DFT results

[r²SCAN] BaCu4Ge2 [No. 166]: cell volume (hexagonal axes, Z = 3) = 377.2 Å³, volume per atom = 17.96 Å³
[r²SCAN] AlNaO4Ti [No. 26]: volume of the unit cell = 271.3 Å³, number of atoms in the cell = 28
[r²SCAN] Pb2SeTe3Zn2 [No. 115]: conventional cell volume = 277.5 Å³, number of formula units Z = 1
[HSE] stannite CdCu2SiTe4: volume of the unit cell = 453.3 Å³, number of formula units Z = 2, volume per atom = 28.33 Å³
[r²SCAN] AgAu3In3Sb2 [No. 20]: unit cell volume = 864.7 Å³, number of formula units Z = 4
[r²SCAN] TlZn26S26F [P1]: volume of the unit cell (54 atoms) = 1062 Å³
[B3LYP] Cs2PtTeO6 [P-3m1]: volume of the conventional unit cell = 208.2 Å³, number of atoms in the cell = 10, volume per atom = 20.82 Å³
[GGA-PBE] Si2VZr [No. 123]: unit cell volume (4 atoms) = 69.32 Å³, volume per atom = 17.33 Å³
[GGA-PBEsol] InZr5 [No. 189]: cell volume = 132.7 Å³, number of formula units Z = 1
[r²SCAN] CuRhTi [No. 15]: unit-cell volume (Z = 4) = 166.0 Å³
[GGA-PBEsol] AsPSrZn2 [No. 99]: unit cell volume = 116.8 Å³, number of formula units Z = 1
[HSE] MoS4Zn3 [No. 111]: unit cell volume = 166.4 Å³, number of formula units Z = 1
[r²SCAN] Ge2N8SiSn3 [No. 6]: conventional cell volume = 197.4 Å³, number of atoms in the cell = 14
[AM05] CdCu2GeSe4 [No. 42]: conventional cell volume (32 atoms) = 733.7 Å³
[r²SCAN] NiAl5 [P2/m]: unit-cell volume (6 atoms) = 86.94 Å³, volume per atom = 14.49 Å³
[r²SCAN] S3TaTl [No. 62]: unit-cell volume (Z = 4) = 474.8 Å³
[r²SCAN] HfO12Sn4Zr3 [No. 1]: unit cell volume = 284.8 Å³, number of atoms in the cell = 20, volume per atom = 14.24 Å³
[r²SCAN] Co3Fe2Ni4Pt3 [No. 2]: volume of the conventional unit cell (Z = 1) = 146.8 Å³
[HSE] AlNbO6Sr2 [No. 225]: conventional cell volume = 469.1 Å³, number of atoms in the cell = 40, volume per atom = 11.73 Å³
[r²SCAN] O5Ta2 [No. 139]: unit cell volume (112 atoms) = 1586 Å³
[GGA-PBEsol] perovskite O3RbU: conventional cell volume = 80.09 Å³, number of atoms in the cell = 5
[r²SCAN] Bi2S3 [No. 167]: conventional cell volume (hexagonal axes) = 834.6 Å³, number of atoms in the cell = 30
[r²SCAN+rVV10] Sb4Te2Se [R-3m]: unit-cell volume (hexagonal axes, Z = 6) = 1304 Å³, volume per atom = 31.04 Å³
[GGA-PBEsol] Co5Ti3 [No. 229]: conventional cell volume = 189.2 Å³, number of atoms in the cell = 16
[r²SCAN] As2GaIn [No. 156]: volume of the unit cell = 102.5 Å³, number of atoms in the cell = 4, volume per atom = 25.62 Å³
[r²SCAN] GaN4Sc2Y [No. 47]: cell volume = 94.57 Å³, number of atoms in the cell = 8, volume per atom = 11.82 Å³
[LDA] BaCuGaPd [No. 160]: cell volume (hexagonal axes, 12 atoms) = 261.3 Å³
[r²SCAN] B8 AlAs: volume of the unit cell = 72.30 Å³, number of atoms in the cell = 4
[PET-OMat-S (machine-learned potential)] CdN8W2Zn5 [No. 1]: volume of the conventional unit cell (16 atoms) = 209.5 Å³, volume per atom = 13.09 Å³
[AM05] InLiTe2 [No. 160]: unit cell volume (hexagonal axes) = 393.9 Å³, number of atoms in the cell = 12
[r²SCAN] AlAu6Cu2 [No. 69]: unit cell volume = 570.6 Å³, number of formula units Z = 4
[r²SCAN] Rb2NaCrF6 [Fm-3m]: conventional cell volume = 590.8 Å³, number of atoms in the cell = 40